Computed values

HSE predicts that the Ni-Pd-In-Sn compound Ni3Pd3In2Sn4 (Imm2) has a cell volume (Z = 2) of 449.2 Å³.
r²SCAN predicts that Mn3Co6Ga2Ge6 (R-3m) has a unit cell volume (hexagonal axes) of 1406 Å³ and a number of atoms in the cell of 102.
r²SCAN predicts that the Nb-Cr-Mo compound Nb2Cr4Mo3 (P-3m1) has a cell volume (9 atoms) of 128.5 Å³ and a volume per atom of 14.28 Å³.
r²SCAN predicts that Y2Ru4BCP2 (C2/m) has a cell volume (20 atoms) of 295.5 Å³.
r²SCAN gives the lithium magnesium molybdenum nitride Li2Mg3Mo5N10 (R3m) a unit-cell volume (hexagonal axes) of 577.2 Å³ and a number of formula units Z of 3.
GGA-PBEsol gives SrLuCuSe2S (Cmc2_1) a volume of the conventional unit cell (24 atoms) of 532.3 Å³.
MACE-MPA-0 (machine-learned potential) gives the Sr-Ag-Sn compound SrAg2Sn3 (P6/mmm) a volume of the conventional unit cell (6 atoms) of 162.5 Å³ and a volume per atom of 27.08 Å³.
AM05 gives cristobalite-type BAsO4 a volume of the conventional unit cell of 142.1 Å³ and a number of formula units Z of 2.
PET-OMat-S (machine-learned potential) predicts that GaAl2PAs2 (P3m1) has a unit cell volume of 136.0 Å³ and a number of atoms in the cell of 6.
PET-OMat-S (machine-learned potential) gives PtCu5Al2 (R-3m) a unit cell volume (hexagonal axes) of 309.9 Å³ and a number of formula units Z of 3.
PET-MAD-S 1.6 (machine-learned potential) predicts that the hafnium zirconium tungsten nitride HfZr2W3N6 (P3) has a unit cell volume (Z = 1) of 140.2 Å³.
GAM gives the Pd-Cu-Sn compound Pd2CuSn4 (R-3m) a unit cell volume (hexagonal axes, 21 atoms) of 474.3 Å³.
MACE-MPA-0 (machine-learned potential) gives Sc3Li2Zn (P4/mmm) a conventional cell volume (Z = 1) of 121.4 Å³.
r²SCAN gives the sodium calcium iron telluride NaCaFe2Te4 (P2/m) a volume of the unit cell of 215.4 Å³, a number of atoms in the cell of 8 and a volume per atom of 26.92 Å³.
EAM (force field) predicts that the Fe-Co-Pt compound FeCoPt2 (P4/mmm) has a cell volume of 51.43 Å³ and a number of atoms in the cell of 4.
LDA predicts that the tantalum niobium carbide TaNbC2 (R-3m) has a unit cell volume (hexagonal axes) of 129.0 Å³, a number of atoms in the cell of 12 and a volume per atom of 10.75 Å³.